| Compound | Symmetry | Case | Functional | Remark | Result |
|---|---|---|---|---|---|
| non-crystalline O₀.₆Y₀.₄ | - | silicon on the oxygen site, mean of the individual site values | HSE06 | this method missed its lab check; a learned potential made the glass; only 2 of 6 sites gave a value | E_vert(+2→+1) referenced to the valence band maximum 4.72 eV; +2 → +1 charge transition level below the conduction band bottom, atoms fixed in the relaxed structure of charge state +2 0.41 eV |
| a-Al₂Si₂O₇ in contact with GaN | - | - | r2SCAN with hybrid band edges | a learned potential made the glass; this method failed a lab check: barrier for electrons | conduction band discontinuity ΔE_c (positive if higher in Al₂Si₂O₇) 3.72 eV |
| La₂PtGa₁₀ | I4/mmm | - | r²SCAN | - | CIELAB lightness 82; CIE 1976 a* coordinate 1; CIE 1976 b* coordinate 1; CIELAB chroma C* 1 |
| MgHf2O5 | Cmcm | interstitial O, in the growth that favours it most | r2SCAN with HSE06 band edges | - | defect formation energy of the +2 charge state for E_F at the valence band edge 0.44 eV; defect formation energy of the +1 charge state for E_F at the valence band edge 0.94 eV; defect formation energy of the 0 charge state for E_F at the valence band edge 1.70 eV; defect formation energy of the -1 charge state for E_F at the valence band edge 4.79 eV; defect formation energy of the -2 charge state for E_F at the valence band edge 8.46 eV |
| LaTiClF6 | Pnma | - | HSE06 | - | theoretical band gap 4.49 eV |
| Sc4AsSe3 | I4/mmm | - | GGA-PBEsol | - | density of electronic states g(E) within roughly 0.2 eV on either side of the Fermi level 0.493 states/eV per atom; Voigt–Reuss–Hill shear modulus 49.35 GPa; VRH-averaged elastic modulus E 125.3 GPa; C11 219.6 GPa; C12 30.49 GPa; C13 28.26 GPa |
| K₅AuO₂I₂ | Pbam | absolute temperature 300 K | r2SCAN+rVV10 | - | phonon frequency at which cumulative κ_lat reaches 50% of the total 34 cm⁻¹; phonon frequency at which cumulative κ_lat reaches 90% of the total 97 cm⁻¹ |
| HfVAl6 | P4/mmm | - | r²SCAN | - | on-site magnetic moment m_V 0.14 Bohr magnetons |
| Sr3ScCrO6 | R-3c | - | r2SCAN+U | - | one-dimensional rms displacement of Sr atoms at 0 K 0.038 Å; one-dimensional rms displacement of Sc atoms at 0 K 0.039 Å; one-dimensional rms displacement of Cr atoms at 0 K 0.036 Å; one-dimensional rms displacement of O atoms at 0 K 0.056 Å |
| YOF | - | V_O migration, rhombohedral, +2 charge state | RPA+ on r2SCAN's orbitals | not checked against measurements | single-hop diffusion barrier at the shortest hop distance of 2.78 Å 0.88 eV |
| YGeBi | Cmcm | - | r2SCAN+rVV10 | - | interband part of Im ε(ω) at a photon energy of 0.5 eV 79; interband part of Im ε(ω) at a photon energy of 0.75 eV 37; interband part of Im ε(ω) at a photon energy of 1 eV 28; interband part of Im ε(ω) at a photon energy of 1.25 eV 21; interband part of Im ε(ω) at a photon energy of 1.5 eV 18; interband part of Im ε(ω) at a photon energy of 2 eV 17 |
| LaAgGa₅ | P4/mmm | - | r²SCAN | - | interband part of Im ε(ω) at a photon energy of 0.5 eV 109; interband part of Im ε(ω) at a photon energy of 0.75 eV 70; interband part of Im ε(ω) at a photon energy of 1 eV 40; interband part of Im ε(ω) at a photon energy of 1.25 eV 30; interband part of Im ε(ω) at a photon energy of 1.5 eV 33; interband part of Im ε(ω) at a photon energy of 2 eV 26 |
| Sc₂MgIr₂ | Immm | - | r²SCAN | - | Sc 3d partial density of states at the Fermi level per eV per Sc atom 0.54; Ir 5d partial density of states at the Fermi level per eV per Ir atom 0.33 |
| K₃VO₄ | I4̄2m | (1 0 1) surface plane | the study of adsorption in HSE06 (starting from r2SCAN's structures) | - | H adsorption energy (HSE06) 0.53 eV |
| TlMnInI₄ | P2₁/m | - | r2SCAN+U+rVV10 | - | magnetic moment per atom 0.00 μB/atom |
| Ca3Zn3Te2O12 | Ia-3d | Zn vacancy | r2SCAN with HSE06 band edges | - | zero-phonon line (ZPL) for electron capture at q = -1 2.23 eV; lattice relaxation energy for electron capture by the -1 charge state 1.20 eV; average phonon energy for electron capture in charge state -1 58 meV; S (Huang–Rhys, lower bound) for e⁻ capture at q = -1 20.8; classical barrier for nonradiative electron capture in the -1 charge state 0.22 eV; luminescence band maximum for radiative capture of an electron by the defect with charge -1 1.02 eV |